{"compound": "LaHfTaIr2", "space_group": "I-4m2, No. 119", "method": "r2SCAN", "ρ × λ (worst axis) [×10⁻¹⁶ Ω m²]": 25.6}
{"compound": "RuRh3Al4", "space_group": "Pmmm, No. 47", "method": "r2SCAN", "ρ × λ (worst axis) [×10⁻¹⁶ Ω m²]": 20.7}
{"compound": "CeHBr2", "space_group": "P63/mmc, No. 194", "method": "r2SCAN+rVV10", "E_hull [meV atom⁻¹]": 0.0, "cohesive energy (E_coh) [eV/atom]": 4.15, "density [g cm⁻³]": 5.08}
{"compound": "Cs2NaCrBr6", "space_group": "P-3m1, No. 164", "method": "r2SCAN+U+rVV10 shifted to the HSE06 gap", "RI at 589 nm (polarization ⊥ c)": 1.92, "real part of the refractive index for E ∥ c at 589 nm": 1.89}